{"formula": "Rb₂MoO₂F₄", "sg": "Ama2", "case": "fluorine vacancy (V_F), Wyckoff site 8c, atomic coordinates 0.07, 0.38, 0.74", "xc": "r2SCAN with HSE06 band edges", "zero-phonon energy for hole capture at a centre of charge 0 [eV]": 4.17}
{"formula": "antifluorite Na₂Se", "case": "vanadium at the sodium position", "xc": "r2SCAN+rVV10 with HSE06 band edges", "E_ZPL (electron capture, initial charge +2) [eV]": 1.92, "relaxation energy for electron capture in charge state +2 [eV]": 0.72, "mean phonon energy of the q → q − 1 electron-capture transition with q = +2 [meV]": 15, "lower-bound Huang-Rhys factor for capture of an electron by the defect with charge +2": 47.6, "classical electron capture barrier for charge state +2 [eV]": 0.50, "luminescence band maximum for radiative capture of an electron by the defect with charge +2 [eV]": 1.20}
{"formula": "copper magnesium oxide (Cu₂MgO₄)", "sg": "I4₁/a", "case": "interstitial oxygen (Oᵢ)", "xc": "r2SCAN with HSE06 band edges", "E_ZPL (electron capture, initial charge +1) [eV]": 1.11, "relaxation energy for electron capture in charge state +1 [eV]": 0.63, "mean phonon energy of the q → q − 1 electron-capture transition with q = +1 [meV]": 34, "lower-bound Huang-Rhys factor for capture of an electron by the defect with charge +1": 18.9, "classical electron capture barrier for charge state +1 [eV]": 0.09, "luminescence band maximum for radiative capture of an electron by the defect with charge +1 [eV]": 0.48}
{"formula": "Te₂O₃F₂", "sg": "P1̄", "case": "oxygen vacancy (V_O), 2i site at (0.39, 0.15, 0.07)", "xc": "r2SCAN+rVV10 with HSE06 band edges", "remark": "further charges may be stable", "zero-phonon energy for hole capture at a centre of charge -2 [eV]": 2.92, "lattice relaxation energy for hole capture by the -2 charge state [eV]": 1.09, "mean phonon energy of the q → q + 1 hole-capture transition with q = -2 [meV]": 42, "Huang–Rhys factor (lower bound) for hole capture in the -2 charge state": 26.0, "classical barrier for nonradiative hole capture in charge state -2 [eV]": 0.77, "peak photon energy emitted if hole capture by the -2 charge state is radiative [eV]": 1.83}
{"formula": "KNdS2", "sg": "R-3m", "case": "Co on Nd's site", "xc": "r2SCAN+rVV10 with HSE06 band edges", "E_ZPL (electron capture, initial charge 0) [eV]": 2.15, "relaxation energy for electron capture in charge state 0 [eV]": 0.67, "mean phonon energy of the q → q − 1 electron-capture transition with q = 0 [meV]": 21, "lower-bound Huang-Rhys factor for capture of an electron by the defect with charge 0": 31.4, "classical electron capture barrier for charge state 0 [eV]": 0.82, "luminescence band maximum for radiative capture of an electron by the defect with charge 0 [eV]": 1.48}
{"formula": "BaGa₂Ge₂O₈", "sg": "P2₁/c", "case": "antimony at the germanium position (Sb_Ge), 4e (0.44, 0.7, 0.07)", "xc": "r2SCAN with HSE06 band edges", "zero-phonon energy for hole capture at a centre of charge 0 [eV]": 3.54, "lattice relaxation energy for hole capture by the 0 charge state [eV]": 1.75, "mean phonon energy of the q → q + 1 hole-capture transition with q = 0 [meV]": 52, "Huang–Rhys factor (lower bound) for hole capture in the 0 charge state": 33.7, "peak photon energy emitted if hole capture by the 0 charge state is radiative [eV]": 1.79}
{"formula": "magnesium titanium oxide (Mg₂Ti₃O₈)", "sg": "P6₃mc", "case": "aluminum at the titanium position (Al_Ti)", "xc": "r2SCAN with HSE06 band edges", "remark": "further charges may be stable", "E_ZPL (electron capture, initial charge 0) [eV]": 3.14, "relaxation energy for electron capture in charge state 0 [eV]": 1.51, "mean phonon energy of the q → q − 1 electron-capture transition with q = 0 [meV]": 59, "lower-bound Huang-Rhys factor for capture of an electron by the defect with charge 0": 25.4, "classical electron capture barrier for charge state 0 [eV]": 0.44, "luminescence band maximum for radiative capture of an electron by the defect with charge 0 [eV]": 1.63}
{"formula": "SiSeS", "sg": "Cmmm", "case": "iron at the silicon position (Fe_Si)", "xc": "r2SCAN+rVV10 with HSE06 band edges", "remark": "further charges may be stable", "E_ZPL (electron capture, initial charge 0) [eV]": 1.98, "relaxation energy for electron capture in charge state 0 [eV]": 0.40, "mean phonon energy of the q → q − 1 electron-capture transition with q = 0 [meV]": 36, "lower-bound Huang-Rhys factor for capture of an electron by the defect with charge 0": 11.2, "classical electron capture barrier for charge state 0 [eV]": 1.54, "luminescence band maximum for radiative capture of an electron by the defect with charge 0 [eV]": 1.57}
{"formula": "Cu2WO4", "sg": "P-1", "case": "Mg on Cu's site, site 2i at 0.22 0.7 0.4", "xc": "r2SCAN with HSE06 band edges", "remark": "further charges may be stable", "zero-phonon energy for hole capture at a centre of charge 0 [eV]": 1.68, "lattice relaxation energy for hole capture by the 0 charge state [eV]": 0.32, "mean phonon energy of the q → q + 1 hole-capture transition with q = 0 [meV]": 70, "Huang–Rhys factor (lower bound) for hole capture in the 0 charge state": 4.5, "classical barrier for nonradiative hole capture in charge state 0 [eV]": 1.46, "peak photon energy emitted if hole capture by the 0 charge state is radiative [eV]": 1.36}
{"formula": "BaGeO₃", "sg": "P2₁2₁2₁", "case": "nitrogen at the oxygen position (N_O), 4a (0.21, 0.29, 0.95)", "xc": "r2SCAN with HSE06 band edges", "remark": "further charges may be stable", "E_ZPL (electron capture, initial charge 0) [eV]": 3.17, "relaxation energy for electron capture in charge state 0 [eV]": 1.21, "mean phonon energy of the q → q − 1 electron-capture transition with q = 0 [meV]": 56, "lower-bound Huang-Rhys factor for capture of an electron by the defect with charge 0": 21.4, "luminescence band maximum for radiative capture of an electron by the defect with charge 0 [eV]": 1.96}
{"formula": "K₂SrP₄O₁₂", "sg": "I4̄", "case": "fluorine at the oxygen position (F_O), on the 8g position, fractional coordinates 0.11, 0.69, 0.04", "xc": "r2SCAN with HSE06 band edges", "zero-phonon energy for hole capture at a centre of charge -1 [eV]": 4.47, "lattice relaxation energy for hole capture by the -1 charge state [eV]": 2.67, "mean phonon energy of the q → q + 1 hole-capture transition with q = -1 [meV]": 45, "Huang–Rhys factor (lower bound) for hole capture in the -1 charge state": 59.9, "classical barrier for nonradiative hole capture in charge state -1 [eV]": 0.30, "peak photon energy emitted if hole capture by the -1 charge state is radiative [eV]": 1.80}
{"formula": "ordered Mg₀.₄Cd₀.₆Se", "sg": "I4̄m2", "case": "lithium at the cadmium position (Li_Cd), 4e (0, 0, 0.2)", "xc": "r2SCAN+rVV10 with HSE06 band edges", "remark": "further charges may be stable", "E_ZPL (electron capture, initial charge 0) [eV]": 1.83, "relaxation energy for electron capture in charge state 0 [eV]": 0.49, "mean phonon energy of the q → q − 1 electron-capture transition with q = 0 [meV]": 21, "lower-bound Huang-Rhys factor for capture of an electron by the defect with charge 0": 22.7, "classical electron capture barrier for charge state 0 [eV]": 0.93, "luminescence band maximum for radiative capture of an electron by the defect with charge 0 [eV]": 1.34}
{"formula": "BaZr(PO4)2", "sg": "P-3m1", "case": "O vacancy, site 2d at 1/3 2/3 0.05", "xc": "r2SCAN with HSE06 band edges", "remark": "further charges may be stable; The perfect crystal gains by a distortion that a defect or a carrier set off in another calculation, so it is probably unstable at 0 K, and these numbers are for the undistorted form", "E_ZPL (electron capture, initial charge +1) [eV]": 2.89, "relaxation energy for electron capture in charge state +1 [eV]": 1.95, "mean phonon energy of the q → q − 1 electron-capture transition with q = +1 [meV]": 79, "classical electron capture barrier for charge state +1 [eV]": 0.11}
{"formula": "Dy2O3", "sg": "Ia-3", "case": "interstitial Fe", "xc": "DD-RSH-CAM", "E_ZPL (electron capture, initial charge +3) [eV]": 3.97, "relaxation energy for electron capture in charge state +3 [eV]": 1.42, "mean phonon energy of the q → q − 1 electron-capture transition with q = +3 [meV]": 59, "lower-bound Huang-Rhys factor for capture of an electron by the defect with charge +3": 24.0, "classical electron capture barrier for charge state +3 [eV]": 1.14, "luminescence band maximum for radiative capture of an electron by the defect with charge +3 [eV]": 2.54}
{"formula": "cadmium sulfide (CdS)", "sg": "P6₃mc", "case": "cobalt at the cadmium position (Co_Cd), 2a (0, 0, 0)", "xc": "r2SCAN+rVV10 with HSE06 band edges", "remark": "further charges may be stable", "E_ZPL (electron capture, initial charge +1) [eV]": 1.98, "relaxation energy for electron capture in charge state +1 [eV]": 0.24, "mean phonon energy of the q → q − 1 electron-capture transition with q = +1 [meV]": 35, "lower-bound Huang-Rhys factor for capture of an electron by the defect with charge +1": 7.0, "classical electron capture barrier for charge state +1 [eV]": 3.07, "luminescence band maximum for radiative capture of an electron by the defect with charge +1 [eV]": 1.74}
{"formula": "Na2PdO2", "sg": "Immm", "case": "interstitial O", "xc": "r2SCAN with HSE06 band edges", "remark": "further charges may be stable", "zero-phonon energy for hole capture at a centre of charge -1 [eV]": 1.67, "lattice relaxation energy for hole capture by the -1 charge state [eV]": 0.54, "mean phonon energy of the q → q + 1 hole-capture transition with q = -1 [meV]": 31, "Huang–Rhys factor (lower bound) for hole capture in the -1 charge state": 17.6, "classical barrier for nonradiative hole capture in charge state -1 [eV]": 0.60, "peak photon energy emitted if hole capture by the -1 charge state is radiative [eV]": 1.14}
{"formula": "strontium calcium oxide (Sr₂CaO₃)", "sg": "P3̄m1", "case": "nitrogen at the oxygen position (N_O), Wyckoff position 2d (1/3, 2/3, 0.85)", "xc": "r2SCAN with HSE06 band edges", "zero-phonon energy for hole capture at a centre of charge -1 [eV]": 2.54, "lattice relaxation energy for hole capture by the -1 charge state [eV]": 0.92, "mean phonon energy of the q → q + 1 hole-capture transition with q = -1 [meV]": 46, "Huang–Rhys factor (lower bound) for hole capture in the -1 charge state": 20.0, "classical barrier for nonradiative hole capture in charge state -1 [eV]": 0.71, "peak photon energy emitted if hole capture by the -1 charge state is radiative [eV]": 1.62}
{"formula": "Cs₃IO₅", "sg": "Cmcm", "case": "fluorine at the oxygen position (F_O), on the 8g position, fractional coordinates 0.19, 0.75, 0.25", "xc": "r2SCAN with HSE06 band edges", "E_ZPL (electron capture, initial charge +1) [eV]": 2.32, "classical electron capture barrier for charge state +1 [eV]": 0.03}
{"formula": "Sr2YTaO6", "sg": "P21/c", "case": "N on O's site, site 4e at 0.35 0.23 0.04", "xc": "r2SCAN with HSE06 band edges", "remark": "further charges may be stable", "E_ZPL (electron capture, initial charge 0) [eV]": 3.26, "relaxation energy for electron capture in charge state 0 [eV]": 1.31, "mean phonon energy of the q → q − 1 electron-capture transition with q = 0 [meV]": 50, "lower-bound Huang-Rhys factor for capture of an electron by the defect with charge 0": 26.4, "luminescence band maximum for radiative capture of an electron by the defect with charge 0 [eV]": 1.95}
{"formula": "Li₂Mg₂(SO₄)₃", "sg": "Pbcn", "case": "interstitial oxygen (Oᵢ)", "xc": "r2SCAN with HSE06 band edges", "E_ZPL (electron capture, initial charge 0) [eV]": 3.95, "relaxation energy for electron capture in charge state 0 [eV]": 4.25}
{"formula": "Al₇BN₈", "sg": "Cm", "case": "zirconium at the aluminum position (Zr_Al), 4b (0.34, 0.24, 0.17)", "xc": "r2SCAN with HSE06 band edges", "zero-phonon energy for hole capture at a centre of charge 0 [eV]": 3.77, "lattice relaxation energy for hole capture by the 0 charge state [eV]": 0.92, "mean phonon energy of the q → q + 1 hole-capture transition with q = 0 [meV]": 85, "Huang–Rhys factor (lower bound) for hole capture in the 0 charge state": 10.9, "classical barrier for nonradiative hole capture in charge state 0 [eV]": 2.19, "peak photon energy emitted if hole capture by the 0 charge state is radiative [eV]": 2.85}
{"formula": "ZrSi₂O₆", "sg": "C2/c", "case": "chlorine at the oxygen position (Cl_O), on the 8f position with (x, y, z) = (0.14, 0.26, 0.21)", "xc": "r2SCAN with HSE06 band edges", "remark": "further charges may be stable", "zero-phonon energy for hole capture at a centre of charge 0 [eV]": 4.64, "lattice relaxation energy for hole capture by the 0 charge state [eV]": 1.10, "mean phonon energy of the q → q + 1 hole-capture transition with q = 0 [meV]": 80, "Huang–Rhys factor (lower bound) for hole capture in the 0 charge state": 13.8, "classical barrier for nonradiative hole capture in charge state 0 [eV]": 2.83, "peak photon energy emitted if hole capture by the 0 charge state is radiative [eV]": 3.53}
{"formula": "Sr₆CaZr(BO₃)₆", "sg": "R3̄", "case": "lanthanum at the calcium position (La_Ca)", "xc": "r2SCAN with HSE06 band edges", "remark": "further charges may be stable", "zero-phonon energy for hole capture at a centre of charge 0 [eV]": 4.48, "lattice relaxation energy for hole capture by the 0 charge state [eV]": 1.24, "mean phonon energy of the q → q + 1 hole-capture transition with q = 0 [meV]": 80, "Huang–Rhys factor (lower bound) for hole capture in the 0 charge state": 15.5, "classical barrier for nonradiative hole capture in charge state 0 [eV]": 2.11, "peak photon energy emitted if hole capture by the 0 charge state is radiative [eV]": 3.24}
{"formula": "WO₂Cl₂", "sg": "Pmc2₁", "case": "interstitial chlorine (Clᵢ)", "xc": "r2SCAN+rVV10 with HSE06 band edges", "remark": "further charges may be stable", "zero-phonon energy for hole capture at a centre of charge -1 [eV]": 2.89, "lattice relaxation energy for hole capture by the -1 charge state [eV]": 0.38, "mean phonon energy of the q → q + 1 hole-capture transition with q = -1 [meV]": 32, "classical barrier for nonradiative hole capture in charge state -1 [eV]": 4.15, "peak photon energy emitted if hole capture by the -1 charge state is radiative [eV]": 2.51, "emission linewidth at 300 K for hole capture by the -1 charge state [eV]": 0.35}
{"formula": "MgAl₂O₄ spinel", "sg": "Fd3̄m", "case": "lithium at the magnesium position (Li_Mg)", "xc": "HSE06", "remark": "further charges may be stable", "E_ZPL (electron capture, initial charge 0) [eV]": 6.19, "relaxation energy for electron capture in charge state 0 [eV]": 1.49, "mean phonon energy of the q → q − 1 electron-capture transition with q = 0 [meV]": 79, "lower-bound Huang-Rhys factor for capture of an electron by the defect with charge 0": 19.0, "classical electron capture barrier for charge state 0 [eV]": 3.71, "luminescence band maximum for radiative capture of an electron by the defect with charge 0 [eV]": 4.70}
{"formula": "Y₂MoO₃(SeO₃)₃", "sg": "P1̄", "case": "chlorine at the oxygen position (Cl_O), 2i site at (0.21, 0.17, 0.95)", "xc": "r2SCAN with HSE06 band edges", "zero-phonon energy for hole capture at a centre of charge 0 [eV]": 2.54, "lattice relaxation energy for hole capture by the 0 charge state [eV]": 0.78, "mean phonon energy of the q → q + 1 hole-capture transition with q = 0 [meV]": 75, "Huang–Rhys factor (lower bound) for hole capture in the 0 charge state": 10.4, "classical barrier for nonradiative hole capture in charge state 0 [eV]": 1.01, "peak photon energy emitted if hole capture by the 0 charge state is radiative [eV]": 1.77}
{"formula": "CdAlAsSe", "sg": "R3m", "case": "As vacancy", "xc": "r2SCAN+rVV10 with HSE06 band edges", "remark": "further charges may be stable", "zero-phonon energy for hole capture at a centre of charge 0 [eV]": 1.13, "lattice relaxation energy for hole capture by the 0 charge state [eV]": 0.55, "mean phonon energy of the q → q + 1 hole-capture transition with q = 0 [meV]": 21, "classical barrier for nonradiative hole capture in charge state 0 [eV]": 0.15, "peak photon energy emitted if hole capture by the 0 charge state is radiative [eV]": 0.58, "emission linewidth at 300 K for hole capture by the 0 charge state [eV]": 0.41}
{"formula": "Ca₃AsN", "sg": "Pnma", "case": "vanadium at the calcium position, Wyckoff site 4c, atomic coordinates 0.01, 0.25, 0.04", "xc": "r2SCAN with HSE06 band edges", "zero-phonon energy for hole capture at a centre of charge +1 [eV]": 0.89, "lattice relaxation energy for hole capture by the +1 charge state [eV]": 0.73, "mean phonon energy of the q → q + 1 hole-capture transition with q = +1 [meV]": 27, "Huang–Rhys factor (lower bound) for hole capture in the +1 charge state": 26.9, "classical barrier for nonradiative hole capture in charge state +1 [eV]": 0.01}
{"formula": "6H-RbMgF₃", "case": "chlorine at the fluorine position (Cl_F), Wyckoff site 6h, x = 0.52, y = 0.04, z = 0.25", "xc": "r2SCAN with HSE06 band edges", "E_ZPL (electron capture, initial charge +1) [eV]": 7.76, "relaxation energy for electron capture in charge state +1 [eV]": 1.53, "mean phonon energy of the q → q − 1 electron-capture transition with q = +1 [meV]": 45, "lower-bound Huang-Rhys factor for capture of an electron by the defect with charge +1": 34.0, "classical electron capture barrier for charge state +1 [eV]": 6.33, "luminescence band maximum for radiative capture of an electron by the defect with charge +1 [eV]": 6.23}
{"formula": "K₂Ca₆Si₄O₁₅", "sg": "P2/c", "case": "calcium vacancy (V_Ca), 2e (0, 0.7, 0.25)", "xc": "r2SCAN with HSE06 band edges", "remark": "further charges may be stable", "E_ZPL (electron capture, initial charge -1) [eV]": 4.77, "relaxation energy for electron capture in charge state -1 [eV]": 1.38, "mean phonon energy of the q → q − 1 electron-capture transition with q = -1 [meV]": 69, "lower-bound Huang-Rhys factor for capture of an electron by the defect with charge -1": 19.9, "classical electron capture barrier for charge state -1 [eV]": 2.07, "luminescence band maximum for radiative capture of an electron by the defect with charge -1 [eV]": 3.39}
{"formula": "Bi2Al4O9", "sg": "Pbam", "case": "Sn on Bi's site", "xc": "r2SCAN with HSE06 band edges", "zero-phonon energy for hole capture at a centre of charge -1 [eV]": 2.16, "lattice relaxation energy for hole capture by the -1 charge state [eV]": 0.87, "mean phonon energy of the q → q + 1 hole-capture transition with q = -1 [meV]": 53, "Huang–Rhys factor (lower bound) for hole capture in the -1 charge state": 16.3, "classical barrier for nonradiative hole capture in charge state -1 [eV]": 0.47, "peak photon energy emitted if hole capture by the -1 charge state is radiative [eV]": 1.28}
{"formula": "β-Si₃N₄", "case": "silver at the silicon position (Ag_Si)", "xc": "r2SCAN with HSE06 band edges", "zero-phonon energy for hole capture at a centre of charge -3 [eV]": 3.43, "lattice relaxation energy for hole capture by the -3 charge state [eV]": 0.72, "mean phonon energy of the q → q + 1 hole-capture transition with q = -3 [meV]": 78, "Huang–Rhys factor (lower bound) for hole capture in the -3 charge state": 9.1, "classical barrier for nonradiative hole capture in charge state -3 [eV]": 2.57, "peak photon energy emitted if hole capture by the -3 charge state is radiative [eV]": 2.71}